DFT results

BaZn<sub>2</sub>Si<sub>2</sub>O<sub>7</sub> in Cmcm, missing Si atom (v<sub>Si</sub>) by r²SCAN with HSE06 band edges → (2+/1+) double donor level above the valence band 0.87 eV, (2+/1+) double donor level below the conduction band 4.40 eV, (1+/0) donor level above the valence band 1.84 eV, (1+/0) donor level below the conduction band 3.43 eV, (0/1-) acceptor level above the valence band 2.63 eV, (0/1-) acceptor level below the conduction band 2.64 eV
Cs<sub>2</sub>Rb<sub>3</sub>Br<sub>5</sub> in C2/m, O-on-Br substitution (O<sub>Br</sub>), site 4i at 0.21 0 0.3 by r²SCAN+rVV10 with HSE06 band edges → (2+/1+) double donor level above the valence band 0.03 eV, (2+/1+) double donor level below the conduction band 5.17 eV, (1+/0) donor level above the valence band 1.42 eV, (1+/0) donor level below the conduction band 3.78 eV, (0/1-) acceptor level above the valence band 3.25 eV, (0/1-) acceptor level below the conduction band 1.94 eV
Ba4Bi2O in I4mm, O vacancy by r²SCAN+rVV10 with HSE06 band edges (remark: further charges may be stable) → (2+/1+) double donor level above the valence band 0.04 eV, (2+/1+) double donor level below the conduction band 1.03 eV
Ag6W3O8(TeO3)4 in C2/c, interstitial O by DFT-HSE06 (remark: further charges may be stable) → (0/1-) acceptor level above the valence band 1.02 eV, (0/1-) acceptor level below the conduction band 2.86 eV, (1-/2-) double acceptor level above the valence band 1.38 eV, (1-/2-) double acceptor level below the conduction band 2.50 eV
Rb2(OH)Br in P21/m, Cl on O's site by r²SCAN+rVV10 with HSE06 band edges → (1+/0) donor level above the valence band 3.32 eV, (1+/0) donor level below the conduction band 1.73 eV, (0/1-) acceptor level above the valence band 3.63 eV, (0/1-) acceptor level below the conduction band 1.42 eV
Sr<sub>2</sub>Bi<sub>2</sub>O<sub>2</sub>Se<sub>3</sub> in C2/m, Sr-on-Bi antisite (Sr<sub>Bi</sub>) by DFT-HSE06 → (0/1-) acceptor level above the valence band 0.00 eV, (0/1-) acceptor level below the conduction band 1.69 eV
Ba<sub>2</sub>TeSe<sub>2</sub> in I4/mmm, missing Se atom (v<sub>Se</sub>) by DD-RSH-CAM → (2+/0) transition level above the valence band 0.42 eV, (2+/0) transition level below the conduction band 1.84 eV
sillenite bismuth silicon oxide, Sn-on-Bi substitution (Sn<sub>Bi</sub>) by DFT-HSE06 → (1+/1-) transition level above the valence band 2.01 eV, (1+/1-) transition level below the conduction band 1.60 eV
Sc<sub>3</sub>InS<sub>6</sub> in R3, N-on-S substitution (N<sub>S</sub>), site 9b at 0.0 0.69 0.6 by r²SCAN with HSE06 band edges (remark: further charges may be stable) → (3+/1+) transition level above the valence band 0.35 eV, (3+/1+) transition level below the conduction band 2.05 eV, (1+/1-) transition level above the valence band 0.46 eV, (1+/1-) transition level below the conduction band 1.94 eV
zinc telluride (ZnTe) in F-43m, Ni-on-Zn substitution (Ni<sub>Zn</sub>) by DFT-HSE06 → (0/1-) acceptor level above the valence band 1.05 eV, (0/1-) acceptor level below the conduction band 1.27 eV
α-quartz silica, B–Zr complex (B<sub>Si</sub>–Zr<sub>Si</sub>) by DFT-HSE06 → (0/1-) acceptor level above the valence band 2.06 eV, (0/1-) acceptor level below the conduction band 5.72 eV
Sr<sub>3</sub>InRhO<sub>6</sub> in R-3c, Fe-on-Rh substitution (Fe<sub>Rh</sub>) by r²SCAN with HSE06 band edges → (1+/0) donor level above the valence band 0.87 eV, (1+/0) donor level below the conduction band 2.45 eV
BaY<sub>4</sub>Si<sub>5</sub>O<sub>17</sub> in P2<sub>1</sub>/m, Mg-on-Y substitution (Mg<sub>Y</sub>), site 4f at 0.35 0.66 0.02 by r²SCAN with HSE06 band edges → (0/1-) acceptor level above the valence band 1.30 eV, (0/1-) acceptor level below the conduction band 5.34 eV
scheelite strontium tungstate, native O interstitial (O<sub>i</sub>) by r²SCAN with HSE06 band edges → (2+/1+) double donor level above the valence band 0.05 eV, (2+/1+) double donor level below the conduction band 6.00 eV, (1+/0) donor level above the valence band 1.07 eV, (1+/0) donor level below the conduction band 4.97 eV, (0/1-) acceptor level above the valence band 3.00 eV, (0/1-) acceptor level below the conduction band 3.05 eV
alpha-silicon nitride in P31c, O-on-N substitution (O<sub>N</sub>), site 6c at 0.0 0.69 0.04 by DFT-HSE06 → (1+/1-) transition level above the valence band 4.12 eV, (1+/1-) transition level below the conduction band 2.01 eV
Ca<sub>3</sub>Ge<sub>2</sub>As<sub>4</sub> in P2<sub>1</sub>/c, Sn-on-As substitution (Sn<sub>As</sub>), site 4e at 0.49 0.2 0.77 by DFT-HSE06 → (0/1-) acceptor level above the valence band 0.52 eV, (0/1-) acceptor level below the conduction band 0.70 eV
BeCN<sub>2</sub> in I-4m2, missing Be atom (v<sub>Be</sub>) by DFT-HSE06 (remark: further charges may be stable) → (1-/2-) double acceptor level above the valence band 1.65 eV, (1-/2-) double acceptor level below the conduction band 3.36 eV
LiTlNd<sub>2</sub>Mo<sub>4</sub>O<sub>16</sub> in C2/c, Nd-on-Li antisite (Nd<sub>Li</sub>) by DD-RSH-CAM (remark: further charges may be stable; 4f levels left out) → (2+/1+) double donor level above the valence band 3.68 eV, (2+/1+) double donor level below the conduction band 1.07 eV, (1+/0) donor level above the valence band 4.62 eV, (1+/0) donor level below the conduction band 0.13 eV
α-aluminum oxide in R-3c, C–Ca complex (C<sub>Al</sub>–Ca<sub>Al</sub>) by DFT-r2SCAN → (1+/0) donor level above the valence band 0.37 eV, (0/1-) acceptor level above the valence band 4.32 eV, (1-/2-) double acceptor level above the valence band 4.55 eV, (2-/3-) triple acceptor level above the valence band 5.46 eV
Ga<sub>27</sub>As<sub>26</sub>N in P1, native N interstitial (N<sub>i</sub>) by DFT-HSE06 → (1+/0) donor level above the valence band 0.22 eV, (1+/0) donor level below the conduction band 0.85 eV, (0/1-) acceptor level above the valence band 0.77 eV, (0/1-) acceptor level below the conduction band 0.30 eV
monoclinic arsenic selenide in P2<sub>1</sub>/c, missing Se atom (v<sub>Se</sub>), site 4e at 0.13 0.62 0.6 by DFT-HSE06 (remark: further charges may be stable) → (2+/0) transition level above the valence band 0.34 eV, (2+/0) transition level below the conduction band 1.74 eV, (0/1-) acceptor level above the valence band 1.86 eV, (0/1-) acceptor level below the conduction band 0.21 eV
AgCuCdSiS4 in I-4, Cu vacancy by DFT-HSE06 → (0/1-) acceptor level above the valence band 0.15 eV, (0/1-) acceptor level below the conduction band 1.97 eV
Li<sub>2</sub>HPO<sub>3</sub>·H<sub>2</sub>O in P2<sub>1</sub>/c, Mg-on-Li substitution (Mg<sub>Li</sub>), site 4e at 0.19 0.68 0.61 by DFT-HSE06 → (1+/1-) transition level above the valence band 5.28 eV, (1+/1-) transition level below the conduction band 2.63 eV
Y2ScInS6 in R3, Sc vacancy by DFT-HSE06 → (1-/3-) transition level above the valence band 1.45 eV, (1-/3-) transition level below the conduction band 1.19 eV